Crystal, Space group, Functional, Result
Pd8Al2Ge, C2/m, DFT-r2SCAN, field gradient Vzz (Al) 0.51 ×10²¹ V/m²; field gradient's asymmetry (Al) 0.45; quadrupole coupling size (Al) 1.80 MHz; highest NQR line (Al) 0.521 MHz; field gradient Vzz (Ge) -3.47 ×10²¹ V/m²; field gradient's asymmetry (Ge) 0.40
SrAgRhF₆, "P312, No. 149", DFT-r2SCAN, field gradient Vzz (Ag) 4.86 ×10²¹ V/m²; field gradient's asymmetry (Ag) 0.00; field gradient Vzz (Sr) 1.15 ×10²¹ V/m²; field gradient's asymmetry (Sr) 0.00; quadrupole coupling size (Sr) 8.47 MHz; highest NQR line (Sr) 1.41 MHz
HfTi₂Ru, "Immm, No. 71", DFT-r2SCAN, field gradient Vzz (Hf) -15.1 ×10²¹ V/m²; field gradient's asymmetry (Hf) 0.50; quadrupole coupling size (Hf) 1231 MHz; highest NQR line (Hf) 257 MHz; field gradient Vzz (Ti) 2.67 ×10²¹ V/m²; field gradient's asymmetry (Ti) 0.19
Eu₂O₂(CO₃), "Cmcm, No. 63", DFT-r2SCAN, field gradient Vzz (C) 2.90 ×10²¹ V/m²; field gradient's asymmetry (C) 0.11
Sr₆RhPt₂, "P-31m, No. 162", DFT-r2SCAN, field gradient Vzz (Sr) -5.16 ×10²¹ V/m²; field gradient's asymmetry (Sr) 0.99; quadrupole coupling size (Sr) 38.1 MHz; highest NQR line (Sr) 5.81 MHz
Na₂ZnHf₂Se₆, "C2/m, No. 12", r2SCAN+rVV10, field gradient Vzz (Na) -0.24 ×10²¹ V/m²; field gradient's asymmetry (Na) 0.46; quadrupole coupling size (Na) 0.605 MHz; highest NQR line (Na) 0.313 MHz; field gradient Vzz (Zn) -2.60 ×10²¹ V/m²; field gradient's asymmetry (Zn) 0.13
Rh3B, Imm2, DFT-r2SCAN, field gradient Vzz (B) -0.29 ×10²¹ V/m²; field gradient's asymmetry (B) 0.09; quadrupole coupling size (B) 0.287 MHz; highest NQR line (B) 0.144 MHz
Sr4PS2, Cmcm, r2SCAN+rVV10, field gradient Vzz (P) 3.94 ×10²¹ V/m²; field gradient's asymmetry (P) 1; field gradient Vzz (S) -0.30 ×10²¹ V/m²; field gradient's asymmetry (S) 0.00; quadrupole coupling size (S) 0.498 MHz; highest NQR line (S) 0.249 MHz